Calculated properties

* low quartz (SiO<sub>2</sub>), S<sub>O</sub>–O<sub>i</sub> complex: HSE06 association energy for E<sub>F</sub> = E<sub>v</sub> + E<sub>g</sub>/2 (> 0 is attractive) 2.73 eV, association energy for n-type limit, E<sub>F</sub> = E<sub>c</sub> (> 0 is attractive) 0.95 eV, association energy for neutral defects (> 0 is attractive) 2.73 eV
* monoclinic ZrO<sub>2</sub>, Ca<sub>Zr</sub>–Y<sub>Zr</sub> complex: HSE06 association energy for Ca<sub>Zr</sub>[2-] + Y<sub>Zr</sub>[-] -> (Ca<sub>Zr</sub>-Y<sub>Zr</sub>)[3-] (> 0 is attractive) -0.31 eV